DFT results

Calculations on monoclinic rubidium tantalate with G0W0@r2SCAN (with r2SCAN's spin-orbit coupling added) yield a theoretical excess of the least direct gap over the band gap by G0W0 with spin-orbit coupling of 0.08 eV.